Simulation summary

Pd₄Ag₂MgZn (P4/mmm) was studied in r²SCAN+SOC, where its conventional cell volume equals 122.5 Å³ and its number of atoms in the cell equals 8. Ga₅AsSb₄ (R3m) was studied in r²SCAN+SOC, where its conventional cell volume (hexagonal axes) equals 828.9 Å³, its number of atoms in the cell equals 30 and its volume per atom equals 27.63 Å³. AuCu₃ (I4/mmm) was studied in BEEF-vdW, where its conventional cell volume (Z = 2) equals 111.6 Å³. Cu10AgAu (C2/m) was studied in N12, where its conventional cell volume (24 atoms) equals 302.2 Å³. Within AM05, 3R-AgInO₂ is found to have a conventional cell volume (hexagonal axes, 12 atoms) of 176.4 Å³. InSbNAs (P3m1) was studied in r²SCAN, where its conventional cell volume (4 atoms) equals 90.52 Å³ and its volume per atom equals 22.63 Å³. Within r²SCAN, CaCuH (Cmcm) is found to have a conventional cell volume of 195.1 Å³ and a number of atoms in the cell of 12. BaZnGa₃ (I4mm) was studied in r²SCAN, where its conventional cell volume (Z = 2) equals 220.9 Å³. Within r²SCAN, SiB₂O₅ (C2) is found to have a conventional cell volume (32 atoms) of 310.1 Å³. Zn3Sb6Se2S (Cm) was studied in rVV10 (remark: doubtful: it relaxed to a cell whose proportions differ from the given one's by over 8%), where its conventional cell volume (Z = 2) equals 709.0 Å³. In₆PAs₂Sb₃ (P1) was studied in r²SCAN, where its conventional cell volume equals 375.4 Å³ and its number of atoms in the cell equals 12. LiBeP (P6₃/mmc) was studied in HSE06, where its conventional cell volume (6 atoms) equals 68.51 Å³. Within PBEsol, AlIn₂GaO₆ (R3) is found to have a conventional cell volume (hexagonal axes) of 331.5 Å³, a number of formula units Z of 3 and a volume per atom of 11.05 Å³. GdRuSi (P4/nmm) was studied in r²SCAN, where its conventional cell volume (6 atoms) equals 117.7 Å³ and its volume per atom equals 19.62 Å³. InGa2Al2Sb5 (Imm2) was studied in LDA, where its conventional cell volume (20 atoms) equals 579.5 Å³. Within LDA, Nb₃S₂ (I4/mmm) is found to have a conventional cell volume (10 atoms) of 159.2 Å³ and a volume per atom of 15.92 Å³. Within r²SCAN+rVV10, HgBe₃S₂Te₂ (R3m) is found to have a conventional cell volume (hexagonal axes) of 509.4 Å³ and a number of atoms in the cell of 24. Within mBEEF, CsRbH2 (R3m) is found to have a conventional cell volume (hexagonal axes, 12 atoms) of 382.2 Å³. Within optB88-vdW, A-type Y₂O₃ is found to have a conventional cell volume of 68.53 Å³ and a number of formula units Z of 1. Within r²SCAN+rVV10, ScIr₂In (Fm3̄m) is found to have a conventional cell volume (16 atoms) of 263.5 Å³. Within HSE06, CsZnSb (P6̄m2) is found to have a conventional cell volume (3 atoms) of 110.9 Å³ and a volume per atom of 36.97 Å³. RbIrTe₂ (P3̄m1) was studied in PBEsol, where its conventional cell volume (4 atoms) equals 115.7 Å³ and its volume per atom equals 28.93 Å³. Within PBE, AlNbO4 (P21) is found to have a conventional cell volume of 120.5 Å³ and a number of atoms in the cell of 12. SrSnO₃ (R3̄) was studied in r²SCAN+D3(BJ)-ATM, where its conventional cell volume (hexagonal axes, 30 atoms) equals 438.1 Å³ and its volume per atom equals 14.60 Å³.